First-principles data

With DFT (PBEsol), we obtain for LaPtGeSi [#11] (remark: doubtful: it relaxed to a cell whose proportions differ from the given one's by over 8%) a cell volume of 158.9 Å³, a number of formula units Z of 2 and a volume per atom of 19.86 Å³.
With OFR2, we obtain for A15 Mo3Sn [Pm-3n] a cell volume of 130.6 Å³ and a number of atoms in the cell of 8.
With r2SCAN meta-GGA, we obtain for Ca4Pt2Au [R-3m] a cell volume (hexagonal axes, Z = 3) of 515.8 Å³ and a volume per atom of 24.56 Å³.
Calculations on cerium monosilicide [#62] with DFT (PBEsol) yield a cell volume of 178.7 Å³ and a number of atoms in the cell of 8.
With r2SCAN meta-GGA, we obtain for HfTaC2 [P4/mmm] a cell volume (4 atoms) of 46.88 Å³.
Calculations on BaIrAuSb2 [#129] with r²SCAN+rVV10 yield a cell volume (10 atoms) of 243.4 Å³.
Calculations on BaSnS2 [P21/c] with r²SCANh yield a cell volume of 473.3 Å³ and a number of atoms in the cell of 16.
With r²SCAN+SOC, we obtain for Y2Zr2Se3S3 [#6] a cell volume of 256.5 Å³ and a number of formula units Z of 1.
With GFN1-xTB (tight binding), we obtain for PbSi7 [#8] a cell volume (Z = 2) of 386.3 Å³ and a volume per atom of 24.14 Å³.
Calculations on SiGe2P4 [Fd-3m] with DFT (PBEsol) yield a cell volume (56 atoms) of 1023 Å³ and a volume per atom of 18.27 Å³.
With DFT (PBE), we obtain for In2GaSb3 [#119] a cell volume (Z = 2) of 411.7 Å³.
With WC, we obtain for Mg6S5Te [#146] a cell volume (hexagonal axes) of 884.4 Å³ and a number of formula units Z of 3.
Calculations on InAlO3 [#12] with MACE-MPA-0 (machine-learned potential) yield a cell volume (20 atoms) of 224.9 Å³.
With DFT (PBEsol), we obtain for copper aluminum telluride [#122] a cell volume of 434.3 Å³, a number of formula units Z of 4 and a volume per atom of 27.14 Å³.
With HSE06 hybrid DFT, we obtain for Ga3AlO6 [#2] a cell volume of 203.6 Å³ and a number of formula units Z of 2.
With r²SCAN+rVV10, we obtain for K2AuAsS4 [#11] a cell volume of 419.0 Å³, a number of formula units Z of 2 and a volume per atom of 26.19 Å³.
With rVV10, we obtain for CdSnS2 [#123] a cell volume (Z = 1) of 92.89 Å³.
With PET-OMAD-S (machine-learned potential), we obtain for Sr6ZrSe8 [#225] a cell volume of 1835 Å³, a number of formula units Z of 4 and a volume per atom of 30.59 Å³.
Calculations on LiBi2O2Br3 [I4/mmm] with r²SCANh yield a cell volume of 345.3 Å³ and a number of formula units Z of 2.
With DFT (PBEsol), we obtain for CoInCu [#156] a cell volume (3 atoms) of 43.79 Å³.
With r2SCAN meta-GGA, we obtain for Sr2NiO3Br [P4/nmm] a cell volume (Z = 2) of 233.0 Å³ and a volume per atom of 16.64 Å³.
With MACE-MPA-0+D3(BJ) (machine-learned potential), we obtain for Sc2MgSnO6 [#187] a cell volume of 120.8 Å³, a number of atoms in the cell of 10 and a volume per atom of 12.08 Å³.
With r2SCAN meta-GGA, we obtain for Ca2TiReO6 [#14] a cell volume of 228.6 Å³ and a number of atoms in the cell of 20.
With SevenNet-0 (machine-learned potential), we obtain for TaWCN [R3m] a cell volume (hexagonal axes) of 132.2 Å³ and a number of formula units Z of 3.
With SG4, we obtain for Li5HF4 [#166] a cell volume (hexagonal axes, Z = 3) of 243.4 Å³.
With DFT-LDA, we obtain for Ba4TeSeH4 [Cmmm] a cell volume (20 atoms) of 474.8 Å³.
With rev-vdW-DF2, we obtain for Ca2ZnAl3 [#166] a cell volume (hexagonal axes, 18 atoms) of 376.8 Å³.
Calculations on RbCuBr3Cl [#5] with r²SCAN+rVV10 yield a cell volume of 701.8 Å³ and a number of formula units Z of 4.
Calculations on FeZnPb2O6 [#146] with DFT (PBEsol) yield a cell volume (hexagonal axes, 30 atoms) of 371.8 Å³.
Calculations on tin sesquiselenide [#12] with r²SCAN+rVV10 yield a cell volume (Z = 2) of 260.1 Å³.
With r2SCAN meta-GGA, we obtain for Pt3Ag2Cu [#164] a cell volume of 91.29 Å³ and a number of atoms in the cell of 6.
Calculations on PbZnS2 [#8] with vdW-DF-cx yield a cell volume (Z = 2) of 188.2 Å³.